{"formula": "hexagonal Nd₃CuGeS₇", "sg": "P6₃", "xc": "r²SCAN", "ordinary refractive index": 2.669, "refractive index n_c (E ∥ c)": 2.605}
{"formula": "chalcopyrite BeSnN₂", "xc": "r²SCAN", "ordinary refractive index": 2.489, "refractive index n_c (E ∥ c)": 2.444}
{"formula": "hexagonal WMoSeS₃", "sg": "P6̄m2", "xc": "r2SCAN and r2SCAN+rVV10", "ordinary refractive index": 3.792, "refractive index n_c (E ∥ c)": 2.412}
{"formula": "tetragonal BaSe₂S", "sg": "P4̄2₁m", "xc": "r²SCAN", "ordinary refractive index": 2.593, "refractive index n_c (E ∥ c)": 2.410}